{"compound": "1L-phosphorene/Mo (100)", "method": "r²SCAN+rVV10", "remark": "the sheet didn't stay whole", "unrelaxed interfacial cleavage energy [J/m^2]": 6.77, "interlayer spacing at the contact [Å]": 1.54, "WF of the contact [eV]": 3.89, "ΔE_vac on adding the sheet [eV]": 0.657}
{"compound": "1L-PbI₂/graphite", "method": "r²SCAN+rVV10", "unrelaxed interfacial cleavage energy [J/m^2]": 0.219, "WF of the contact [eV]": 4.28, "ΔE_vac on adding the sheet [eV]": 0.0956}
{"compound": "1L-SnS/Mo (100)", "method": "r²SCAN+rVV10", "remark": "the sheet didn't stay whole", "unrelaxed interfacial cleavage energy [J/m^2]": 4.55, "interlayer spacing at the contact [Å]": 1.83, "WF of the contact [eV]": 3.91, "ΔE_vac on adding the sheet [eV]": 0.787}
{"compound": "1L-BiOCl/RuO₂ (110)", "method": "r²SCAN+rVV10", "remark": "the sheet didn't stay whole", "unrelaxed interfacial cleavage energy [J/m^2]": 0.540, "interlayer spacing at the contact [Å]": 1.89, "WF of the contact [eV]": 5.49, "ΔE_vac on adding the sheet [eV]": -0.322}
{"compound": "1L-arsenene/TaC (100)", "method": "r²SCAN+rVV10", "unrelaxed interfacial cleavage energy [J/m^2]": 0.968, "interlayer spacing at the contact [Å]": 2.763, "WF of the contact [eV]": 3.667}
{"compound": "1L-PtS₂/Mo (110)", "method": "r²SCAN+rVV10", "remark": "the sheet didn't stay whole", "unrelaxed interfacial cleavage energy [J/m^2]": 2.28, "interlayer spacing at the contact [Å]": 2.19, "WF of the contact [eV]": 4.80, "ΔE_vac on adding the sheet [eV]": 0.555}
{"compound": "1L-antimonene/RuAl (110)", "method": "r²SCAN+rVV10", "remark": "the sheet didn't stay whole", "unrelaxed interfacial cleavage energy [J/m^2]": 2.487, "interlayer spacing at the contact [Å]": 2.366, "WF of the contact [eV]": 4.884, "ΔE_vac on adding the sheet [eV]": -0.549}
{"compound": "1L-ZrSe₂/Pd (111)", "method": "r²SCAN+rVV10", "unrelaxed interfacial cleavage energy [J/m^2]": 1.323, "interlayer spacing at the contact [Å]": 2.25, "WF of the contact [eV]": 5.298, "ΔE_vac on adding the sheet [eV]": -0.086}
{"compound": "1L-antimonene/Td-WTe₂", "method": "r²SCAN+rVV10", "unrelaxed interfacial cleavage energy [J/m^2]": 0.224, "interlayer spacing at the contact [Å]": 3.544, "WF of the contact [eV]": 4.719, "ΔE_vac on adding the sheet [eV]": 0.043}
{"compound": "1L-HfS₂/IrTe₂", "method": "r²SCAN+rVV10", "unrelaxed interfacial cleavage energy [J/m^2]": 0.275, "interlayer spacing at the contact [Å]": 3.339, "WF of the contact [eV]": 5.130}
{"compound": "1L-SnS/ZrC (100)", "method": "r²SCAN+rVV10", "remark": "the sheet didn't stay whole", "unrelaxed interfacial cleavage energy [J/m^2]": 0.842, "interlayer spacing at the contact [Å]": 2.879, "WF of the contact [eV]": 4.026, "ΔE_vac on adding the sheet [eV]": 0.318}
{"compound": "monolayer Bi2Te3 on TiTe2", "method": "r²SCAN+rVV10", "unrelaxed interfacial cleavage energy [J/m^2]": 0.250, "interlayer spacing at the contact [Å]": 3.61, "WF of the contact [eV]": 5.031, "ΔE_vac on adding the sheet [eV]": -0.098}
{"compound": "1L-PdSe₂/Cr (100)", "method": "r²SCAN+rVV10", "remark": "the sheet didn't stay whole", "unrelaxed interfacial cleavage energy [J/m^2]": 5.845, "interlayer spacing at the contact [Å]": 1.382, "WF of the contact [eV]": 4.129, "ΔE_vac on adding the sheet [eV]": 1.364}
{"compound": "monolayer arsenene on Cu(111)", "method": "r²SCAN+rVV10", "unrelaxed interfacial cleavage energy [J/m^2]": 1.23, "interlayer spacing at the contact [Å]": 2.28, "WF of the contact [eV]": 4.96, "ΔE_vac on adding the sheet [eV]": -0.605}
{"compound": "1L-WS₂/Ti₃C₂Cl₂", "method": "r²SCAN+rVV10", "unrelaxed interfacial cleavage energy [J/m^2]": 0.305, "interlayer spacing at the contact [Å]": 3.202, "WF of the contact [eV]": 4.532, "ΔE_vac on adding the sheet [eV]": 0.136}
{"compound": "monolayer MoSe2 on Ga(010)", "method": "r²SCAN+rVV10", "unrelaxed interfacial cleavage energy [J/m^2]": 0.546, "interlayer spacing at the contact [Å]": 2.706, "WF of the contact [eV]": 4.754, "ΔE_vac on adding the sheet [eV]": -0.267}